Formula & Symmetry & System & Functional & Remark & Result \\
\hline
orthorhombic Sc$_2$ZrMg & Pmm2, no. 25 & - & PBEsol & - & lowest zone-center optical phonon frequency (negative if imaginary) 100.7 cm^-1; electron-phonon coupling strength λ 0.583; electron mean free path at room temperature 2.051 nm \\
trigonal SmTbO$_2$Se & P3m1, no. 156 & - & r2SCAN & - & hole effective mass m$_h$* in the (001) plane 0.59 m₀; m$_h$* along c 3.7 m₀ \\
hexagonal Hf$_2$Nb$_4$SnC$_2$P$_3$ & P$\bar{6}$m2, no. 187 & - & r2SCAN & - & volume per atom 15.6 A^3/atom \\
orthorhombic K$_5$RhO$_4$F$_2$ & Amm2, no. 38 & - & r2SCAN & - & calculated bandgap energy 1.19 eV \\
monoclinic MnVF$_5$ & C2/c, no. 15 & (11$\bar{2}$)-oriented surface, terminated by 2 F over F & r2SCAN+U & - & calculated E$_g$(surface) 1.30 eV \\
tetragonal LaVO$_4$ & I4$_1$/a, no. 88 & - & r2SCAN & - & stiffness coefficient c$_{11}$ 201 GPa; stiffness coefficient c$_{12}$ 115 GPa; stiffness coefficient c$_{13}$ 99.8 GPa; stiffness coefficient c$_{33}$ 188 GPa; stiffness coefficient c$_{44}$ 51.0 GPa; stiffness coefficient c$_{66}$ 59.7 GPa \\
orthorhombic HgCdSeTe & I2$_1$2$_1$2$_1$, no. 24 & - & r2SCAN & without LO-TO splitting & highest-frequency Γ mode without LO–TO splitting 175 cm^-1 \\
tetragonal RuCo$_2$Ga$_3$ & P4/mmm, no. 123 & - & PET-OMat-S (machine-learned potential) & - & K$_0$ 175 GPa \\
SiC$_2$N$_4$(100) (Pn$\bar{3}$m)/TaON(11$\bar{1}$) (P2$_1$/c) stack & - & - & r2SCAN+rVV10 & - & shortest distance across the interface 1.63 Å \\
triclinic C$_{11}$H$_9$BrN$_2$O$_2$ & P$\bar{1}$, no. 2 & - & r2SCAN+rVV10 & - & electron band mass 4.70 m₀ \\
Li5BiO5 & C2/m & - & r2SCAN & - & electron–LO-phonon coupling constant α$_e$ 2.59; electron polaron stabilization energy 167 meV; electron polaron effective mass 0.98 m₀; valence-band Fröhlich constant 4.30; hole polaron binding energy 287 meV; mean polar LO phonon energy 62 meV \\
rocksalt CaSe & - & 300 K & r2SCAN+rVV10 & - & median heat-carrier MFP 38 nm; median group speed of heat-conducting phonon modes 2.7 km/s; median lifetime of heat-carrying phonons 14 ps \\